Simulation summary

Rh2PtZn [I-4m2] by r2SCAN → calculated band gap with SOC 0.00 eV
La6CoPtIn2 [P-1, #2] by r2SCAN → calculated band gap with SOC 0.00 eV